First-principles data

With r2SCAN+rVV10, we obtain for tetragonal BiOI (P4/nmm, No. 129) an interlayer slip barrier per unit area of 5.23 meV/Å² and a sliding energy barrier (higher value if there are two interlayer gaps) of 5.23 meV/Å².
Calculations on Hf₂CS₂ (P-3m1, No. 164) with r2SCAN+rVV10 yield an interlayer slip barrier per unit area of 3.82 meV/Å² and a sliding energy barrier (higher value if there are two interlayer gaps) of 3.82 meV/Å².
Calculations on the indium sulfide InS (P6₃/mmc, No. 194) with optB86b-vdW yield an interlayer slip barrier per unit area of 1.64 meV/Å² and a sliding energy barrier (higher value if there are two interlayer gaps) of 1.64 meV/Å².
Calculations on BiSb₂Te₄ (R-3m, No. 166) with rev-vdW-DF2 yield an interlayer slip barrier per unit area of 8.93 meV/Å² and a sliding energy barrier (higher value if there are two interlayer gaps) of 8.93 meV/Å².
Calculations on MnGeBr₄ (C2/m, No. 12) with r2SCAN+rVV10 yield an interlayer slip barrier per unit area of 1.01 meV/Å² and a sliding energy barrier (higher value if there are two interlayer gaps) of 1.01 meV/Å².
With r2SCAN+rVV10, we obtain for the lead manganese oxide Pb₂Mn₃O₈ (C2/m, No. 12) an interlayer slip barrier per unit area of 20.38 meV/Å² and a sliding energy barrier (higher value if there are two interlayer gaps) of 20.38 meV/Å².
Calculations on Ge₂Si₅H₂ (Aem2, No. 39) with r2SCAN+D4 yield an interlayer slip barrier per unit area of 1.11 meV/Å² and a sliding energy barrier (higher value if there are two interlayer gaps) of 1.11 meV/Å².
With r2SCAN+rVV10, we obtain for the sodium rhenium bromide Na₂ReBr₆ (P-31m, No. 162) an interlayer slip barrier per unit area of 1.09 meV/Å² and a sliding energy barrier (higher value if there are two interlayer gaps) of 1.09 meV/Å².